Formula & Space group & Case & lab value & Theory & Remark & Result \\
\hline
Ti₂RhSi₂ & C2/m & - & - & r²SCAN & - & resistivity times mean free path along worst axis 24.2 ×10⁻¹⁶ Ω m² \\
Be₃SeS₂ & C2/m & - & - & sX-LDA & doubtful & electron effective mass 0.49 m_e \\
non-crystalline Ge–Bi–O (27.3 at.% Ge, 7.3 at.% Bi and 65.5 at.% O) & - & - & - & r²SCAN+rVV10 & a learned potential made the glass & harmonic heat capacity (500 K) 0.476 J/(g K); harmonic heat capacity (600 K) 0.495 J/(g K) \\
Ba3ScBiSb2 & C2/m & - & - & r²SCAN & - & formation energy -1.18 eV/atom \\
BeAlH₅ & P2₁ & - & - & r²SCAN & - & energy above hull 13 meV/atom; cohesive energy 2.79 eV/atom; density 1.10 g/cm³ \\
inverse Heusler Mn₂RhGa & F4̄3m & - & - & r²SCAN & elastically unstable & elastic constant (C11) 112 GPa; elastic constant (C12) 143 GPa; elastic constant (C44) 110 GPa \\
Sc₂TiAl₃ & Imma & - & - & r²SCAN & - & mean field temperature 314 K; Curie Weiss temperature 207 K; magnon bandwidth 212 meV; fastest magnon speed 37 km/s \\
Ru₂TiSi & Fm3̄m & n-type conduction & - & HSE06 + SOC & - & Seebeck coefficient at 600 K (doping 1e+18 per cm³) -567 μV/K; Seebeck coefficient at 600 K (doping 1e+19 per cm³) -374 μV/K; Seebeck coefficient at 600 K (doping 1e+20 per cm³) -188 μV/K; Seebeck coefficient at 600 K (doping 1e+21 per cm³) -72 μV/K \\
CsCaYBr₆ & P3̄1c & - & - & r²SCAN+rVV10 & - & calculated band gap 5.10 eV \\
laurite (RuS₂) & - & - & density = 6.248 g/cm³ (pyrite, 298 K, X-ray diffraction) & r²SCAN & - & shear modulus 132 GPa; Young's modulus 319 GPa; Poisson ratio 0.21; density 6.14 g/cm³; hydrostatic bulk modulus 183 GPa; universal anisotropy index 0.40 \\
Ir₂NiGa & Fm3̄m & - & - & r²SCAN & - & nearest neighbours (Ir–Ga) 2.58 Å; nearest neighbours (Ir–Ni) 2.58 Å \\
IrPtPd₄Au₂ & I4/mmm & - & - & PET-OMat-S (machine-learned potential) & - & elastic constant C44 67.88 GPa; Poisson's ratio (Hill average) 0.365; longitudinal speed of sound in a polycrystal 3.956 km/s; transverse speed of sound in a polycrystal 1.825 km/s; elastic Debye temperature 243.9 K \\
non-crystalline Al–Hf–Mg–O (18 at.% Al, 12.5 at.% Hf, 8.6 at.% Mg and 60.8 at.% O) & - & - & - & r²SCAN & a learned potential made the glass & static dielectric constant 11.602 \\
brownmillerite-type Ca₂Al₂O₅ & - & under an applied pressure of 8 GPa & - & PBEsol & doubtful & hole mass (harmonic mean over directions) 1.274 m_e \\
LaPd2Cu & R-3m & - & - & r²SCAN & - & nearest neighbours (Pd–Cu) 2.59 Å; nearest neighbours (La–Pd) 3.03 Å \\
BaSrAuP & F4̄3m & n-type conduction & - & HSE06 + SOC & - & Seebeck coefficient at 600 K (doping 1e+18 per cm³) -568 μV/K; Seebeck coefficient at 600 K (doping 1e+19 per cm³) -372 μV/K; Seebeck coefficient at 600 K (doping 1e+20 per cm³) -186 μV/K; Seebeck coefficient at 600 K (doping 1e+21 per cm³) -63 μV/K \\